Calculated properties

## La4Ag3In intermetallic in R-3m
r²SCAN results
indium electric field gradient (Vzz): -3.49 ×10²¹ V/m²
asymmetry parameter η of the In EFG tensor: 0.00
unsigned quadrupole coupling constant (QCC) of In: 65.2 MHz
highest-frequency In NQR line: 10.9 MHz

## ZrVCo4 in F-43m
r²SCAN results
zirconium electric field gradient (Vzz): 0.00 ×10²¹ V/m²
vanadium electric field gradient (Vzz): 0.00 ×10²¹ V/m²
cobalt electric field gradient (Vzz): -3.14 ×10²¹ V/m²
asymmetry parameter η of the Co EFG tensor: 0.00
unsigned quadrupole coupling constant (QCC) of Co: 31.9 MHz
highest-frequency Co NQR line: 6.83 MHz

## GeS in Pmma
r²SCAN+rVV10 results
germanium electric field gradient (Vzz): 4.65 ×10²¹ V/m²
unsigned quadrupole coupling constant (QCC) of Ge: 22.1 MHz
highest-frequency Ge NQR line: 3.64 MHz
sulfur electric field gradient (Vzz): -18.4 ×10²¹ V/m²
asymmetry parameter η of the S EFG tensor: 0.40

## Ba2HfTiSe6 (barium hafnium titanium selenide) in R-3m
r²SCAN+rVV10 results
hafnium electric field gradient (Vzz): -6.21 ×10²¹ V/m²
asymmetry parameter η of the Hf EFG tensor: 0.00
unsigned quadrupole coupling constant (QCC) of Hf: 506 MHz
highest-frequency Hf NQR line: 108 MHz

## Ag2PuBr6 (silver plutonium bromide) in P21/c
r²SCAN+rVV10 results
silver electric field gradient (Vzz): 5.83 ×10²¹ V/m²
asymmetry parameter η of the Ag EFG tensor: 0.22

## ZnSbO2Br in P21/m
r²SCAN+rVV10 results
zinc electric field gradient (Vzz): -3.27 ×10²¹ V/m²
asymmetry parameter η of the Zn EFG tensor: 0.52
unsigned quadrupole coupling constant (QCC) of Zn: 9.65 MHz
highest-frequency Zn NQR line: 2.76 MHz
antimony electric field gradient (Vzz): -30.0 ×10²¹ V/m²
asymmetry parameter η of the Sb EFG tensor: 0.32

## Y2FeRh4B4 in Fmmm
r²SCAN results
yttrium electric field gradient (Vzz): 8.39 ×10²¹ V/m²
asymmetry parameter η of the Y EFG tensor: 0.99
iron electric field gradient (Vzz): -2.75 ×10²¹ V/m²
asymmetry parameter η of the Fe EFG tensor: 0.77
boron electric field gradient (Vzz): 0.83 ×10²¹ V/m²
asymmetry parameter η of the B EFG tensor: 0.95

## Li2Pb(OH)6 in P21/c
r²SCAN results
lithium electric field gradient (Vzz): 0.112 ×10²¹ V/m²
asymmetry parameter η of the Li EFG tensor: 0.63
unsigned quadrupole coupling constant (QCC) of Li: 0.108 MHz
highest-frequency Li NQR line: 0.058 MHz
lead electric field gradient (Vzz): 9.37 ×10²¹ V/m²
asymmetry parameter η of the Pb EFG tensor: 0.40